molybdenum dinitride (space group P-6m2, No. 187) / r²SCAN / nearest neighbours (N–N) 1.39 Å / nearest neighbours (Mo–N) 2.09 Å
MgZrO3 (space group R3c), (11-20) surface / r²SCAN / surface energy 1.67 J/m²
InP6N11 (space group Cm, No. 8) / HSE06 / computed band gap 3.89 eV
LiBe2PH2 (space group P2_1/m, No. 11) / HSE06 / computed band gap 3.81 eV
Co2CrGa (space group Fm-3m) / r²SCAN / nearest neighbours (Co–Cr) 2.46 Å / nearest neighbours (Co–Ga) 2.46 Å
magnesium orthogermanate (space group Imma, No. 74), aluminum dopant on a magnesium site, site 4c at 0.25 0.25 0.25 / HSE06 (remark: further charges may be stable) / transition level above valence band (+1/0) 4.87 eV / transition level below conduction band (+1/0) 0.06 eV
BaIn2Te4 (space group P4/nbm, No. 125) / r²SCAN+rVV10 / vibrational free energy (50 K) 16 meV/atom / vibrational free energy (100 K) 8 meV/atom / vibrational free energy (200 K) -24 meV/atom / vibrational free energy (298 K) -68 meV/atom / vibrational free energy (600 K) -247 meV/atom / vibrational free energy (1000 K) -545 meV/atom
BaIrSnGe (space group P4/nmm, No. 129) / r²SCAN / wavelength (dip in reflectance) 440 nm / reflectance (dip in reflectance) 36 %
RuAu3 (space group P-6m2, No. 187) / r²SCAN (remark: doubtful: the run may have ended in a false, metastable or unconverged electronic or spin state) / density of states within about 0.2 eV of the Fermi level 1.117 states/eV per atom / mean Fermi velocity 3.520 10⁵ m/s / largest spin moment on one atom 0.005 μB
Ag2Mo2O5(SeO3)2 (space group C2/c, No. 15) / r²SCAN / shear modulus 18.5 GPa / Young's modulus 49.6 GPa / Poisson ratio 0.34 / density 5.29 g/cm³ / hydrostatic bulk modulus 46.1 GPa / universal anisotropy index 1.9
SrBiMnFeO6 (space group R3), (11-20) surface, ending in O over O and O, from the bulk band edges / HSE06 / surface electron affinity 4.52 eV
CsTlMgBr6 (space group P312) / r²SCAN+rVV10 / energy above hull 47 meV/atom / cohesive energy 2.81 eV/atom / density 4.09 g/cm³ / formation energy with spin-orbit coupling -1.267 eV/atom